| crystal | space group | observed | theory | result |
|---|---|---|---|---|
| triclinic Sr11Ru10O33 | P-1 | - | DFT-r2SCAN | energy above hull (E_hull) 18 meV per atom; cohesive energy of the solid 5.32 eV per atom; mass density 6.19 g/cm³ |
| monoclinic NaZn3F7 | C2/c | - | DFT-r2SCAN | energy above hull (E_hull) 63 meV per atom; cohesive energy of the solid 3.67 eV per atom; mass density 4.41 g/cm³ |
| tetragonal LiCu2VSe4 | P-42m | - | DFT-r2SCAN | energy above hull (E_hull) 3 meV per atom; cohesive energy of the solid 3.78 eV per atom; mass density 4.36 g/cm³ |
| orthorhombic Ag2GeSiSe4 | Pmn2_1 | - | r2SCAN+rVV10 | energy above hull (E_hull) 54 meV per atom; cohesive energy of the solid 3.51 eV per atom; mass density 5.35 g/cm³ |
| orthorhombic EuAl4S7 | Pmn2_1 | - | DFT-r2SCAN | energy above hull (E_hull) 43 meV per atom; cohesive energy of the solid 4.55 eV per atom; mass density 2.88 g/cm³ |
| tetragonal TlFeBr4 | I4_1/amd | - | r2SCAN+U+rVV10 | energy above hull (E_hull) 44 meV per atom; mass density 4.37 g/cm³; formation enthalpy with spin-orbit coupling -0.703 eV per atom |
| cubic Ca6ZrSe8 | Fm-3m | - | r2SCAN+rVV10 | energy above hull (E_hull) 12 meV per atom; cohesive energy of the solid 4.90 eV per atom; mass density 3.98 g/cm³ |
| AgScV2O7 | C2 | - | DFT-r2SCAN | energy above hull (E_hull) 0.0 meV per atom; cohesive energy of the solid 5.85 eV per atom; mass density 4.05 g/cm³ |
| cubic plutonium dioxide | Fm-3m | density = 11.46 g/cm³ (298 K) | r2SCAN+U | energy above hull (E_hull) 0.0 meV per atom; mass density 11.57 g/cm³ |
| RbHgInI2 | C2/m | - | r2SCAN+rVV10 | energy above hull (E_hull) 67 meV per atom; cohesive energy of the solid 2.25 eV per atom; mass density 5.40 g/cm³; formation enthalpy with spin-orbit coupling -0.805 eV per atom |
| monoclinic SrGa2As2 | P2/m | density = 5.175 g/cm³ (monoclinic, 200 K, X-ray density) | DFT-r2SCAN | energy above hull (E_hull) 0.0 meV per atom; cohesive energy of the solid 3.43 eV per atom; mass density 5.13 g/cm³ |
| CsCdInF6 | Imma | - | DFT-r2SCAN | energy above hull (E_hull) 26 meV per atom; cohesive energy of the solid 3.82 eV per atom; mass density 4.53 g/cm³ |
| cubic Rb2MnGeBr6 | Fm-3m | - | r2SCAN+U+rVV10 | energy above hull (E_hull) 36 meV per atom; mass density 4.10 g/cm³ |
| cubic bismuth(III) carbonate | I2_13 | - | DFT-r2SCAN | energy above hull (E_hull) 0.0 meV per atom; cohesive energy of the solid 5.21 eV per atom; mass density 4.75 g/cm³; formation enthalpy with spin-orbit coupling -1.348 eV per atom |
| monoclinic C13H16BNO2 | C2/c | - | r2SCAN+rVV10 | energy above hull (E_hull) 209 meV per atom; cohesive energy of the solid 4.88 eV per atom; mass density 1.23 g/cm³ |
| monoclinic C6H18O8P2Zn | C2/c | - | r2SCAN+rVV10 | energy above hull (E_hull) 42 meV per atom; cohesive energy of the solid 4.29 eV per atom; mass density 1.81 g/cm³ |